DFT results

crystal & symmetry & theory & result \\
\hline
Hf$_5$Cd$_2$B$_8$ & P$\bar{3}$m1, No. 164 & r2SCAN & unit cell volume 182.6 Å³; number of formula units Z 1 \\
SrCu$_2$Ga$_3$ & Cmcm, No. 63 & r²SCAN+rVV10 & unit cell volume 422.6 Å³; number of formula units Z 4 \\
YBr2Cl & P1 & PET-OMat-S+D3(BJ) (machine-learned potential) & unit cell volume 264.2 Å³; number of formula units Z 2 \\
BaZnAl & Pnma, No. 62 & r²SCAN+rVV10 & unit cell volume (12 atoms) 307.3 Å³ \\
Ca$_2$CuPBr$_2$ & P6$_3$/mmc, No. 194 & r²SCAN+rVV10 & unit cell volume (Z = 2) 294.6 Å³ \\
PbCdTe$_2$ & P3m1, No. 156 & r²SCAN+rVV10 & unit cell volume 271.0 Å³; number of atoms in the cell 8 \\
Cs$_{10}$ICl$_9$ & P4/mmm, No. 123 & r²SCAN+rVV10 & unit cell volume 705.2 Å³; number of formula units Z 1 \\
InNaO & P4/mmm, No. 123 & PBEsol & unit cell volume 49.80 Å³; number of formula units Z 1; volume per atom 16.60 Å³ \\
Ca2Sn2GeP & P4mm & optB88-vdW & unit cell volume (Z = 1) 166.3 Å³ \\
AlGaZnO$_4$ & R3m, No. 160 & PET-MAD-S 1.6+D3(BJ) (machine-learned potential) & unit cell volume (hexagonal axes, Z = 3) 214.3 Å³ \\
Ir$_3$Zn & P$\bar{6}$m2, No. 187 & r2SCAN & unit cell volume 56.16 Å³; number of formula units Z 1 \\
Ga$_2$SbTe$_2$Se$_2$ & Cm, No. 8 & r2SCAN & unit cell volume (Z = 2) 422.2 Å³ \\